Calculated properties

r²SCAN+rVV10 with HSE06 band edges predicts that the tetragonal CoPt(001)/tetragonal Ba2CaWO6(110) interface (remark: this method failed a lab check: a barrier's change between two metals on one substrate) has an n-type barrier height of 0.86 eV and a p-type barrier height of 3.39 eV.
hybrid DFT (HSE06) predicts that interstitial O in Ba3Nb2O2(PO4)4 (P-1) has a (0/2-) CTL above the VBM of 3.20 eV and a (0/2-) CTL below the CBM of 1.70 eV.
DFT (r2SCAN) predicts that a (100)-oriented surface of AuPSr (Immm, No. 71) (slab thickness = 6.4 Å) has a γ_surf of 0.94 J m⁻².
r²SCAN+rVV10 gives tetragonal FePt(001) on top of cubic KNiF3(100) (remark: this method failed a lab check: work of separation) an interfacial work of separation of 2.01 J m⁻².
DFT (r2SCAN) gives SrAg2AlSi (Imm2) a volume-normalised absorption cross-section of a small spherical particle in water over 400–700 nm of 14 μm²/μm³ and a volume-normalised absorption cross-section of a small spherical particle in water over 700–1350 nm of 7.7 μm²/μm³.
OFR2 predicts that L12 FePt3 (Pm-3m) has a Fe spin magnetic moment ms of 3.40 Bohr magnetons and a Pt spin magnetic moment ms of 0.15 Bohr magnetons. In the lab, it shows an ordered moment of 3.3 μB (Cu3Au type, for Fe, atomically ordered, neutron diffraction).
DFT (r2SCAN) predicts that Nb8Mn (C2/m) has an enthalpy of formation of 0.03 eV per atom.
hybrid DFT (HSE06) predicts that Ni12PtSb3 (P4/mmm, No. 123) has an enthalpy of formation of -0.09 eV per atom.
r²SCAN with HSE06 band edges predicts that Al on Sn's site in MgBeSn2P4 (I-4) (site 2b at 0 0 0.5) (remark: further charges may be stable) has a number of unpaired spins in charge state 0 of 1 and a number of unpaired spins in charge state -1 of 0.00.
DFT (r2SCAN) predicts that recoil-free γ-ray resonance absorption by antimony-121 in AmCa2O6Sb (Pc, No. 7) has a δ(Sb) relative to InSb of 8.16 mm/s, a quadrupolar coupling constant at the Sb nucleus of 1.12 mm/s, a main component Vzz of the EFG tensor at Sb of -2.55 ×10²¹ V/m² and an EFG asymmetry (Sb) of 0.69.
r²SCAN+U gives O24P6Ta3Ti (P1, No. 1) a 44 component of the elastic stiffness tensor in Voigt notation of 42.1 GPa, a 55 component of the elastic stiffness tensor in Voigt notation of 40.6 GPa, a 66 component of the elastic stiffness tensor in Voigt notation of 51.1 GPa, a 14 component of the elastic stiffness tensor in Voigt notation of 12.0 GPa, a 15 component of the elastic stiffness tensor in Voigt notation of 6.6 GPa and a 16 component of the elastic stiffness tensor in Voigt notation of 2.4 GPa.
DFT (r2SCAN) gives Al2Pd2Sr (P4/nmm, No. 129) a volume of 20.0 Å^3/atom.
MACE-MPA-0 (machine-learned potential) predicts that In3Ga3PSb5 (Cm) has a G_VRH of 22.50 GPa, a VRH-averaged elastic modulus E of 58.27 GPa, a Voigt-Reuss-Hill Poisson ratio ν_VRH of 0.295 and a HV (empirical estimate) of 3.398 GPa.
DFT (r2SCAN) gives AlMn3Ta2 (P63/mmc, No. 194) a B0 of 137 GPa.
r²SCAN+U gives a (110)-oriented surface of MgMnO6Y2 (C2/m, No. 12) (terminated by half a layer of Mg over O, from the bulk band edges) a surface ionization potential of 4.93 eV.
DFT (r2SCAN) predicts that PrGaO3 (Pnma) has a 11 component of the elastic stiffness tensor in Voigt notation of 253 GPa, a 12 component of the elastic stiffness tensor in Voigt notation of 116 GPa, a 13 component of the elastic stiffness tensor in Voigt notation of 128 GPa, a 22 component of the elastic stiffness tensor in Voigt notation of 289 GPa, a 23 component of the elastic stiffness tensor in Voigt notation of 150 GPa and a 33 component of the elastic stiffness tensor in Voigt notation of 331 GPa.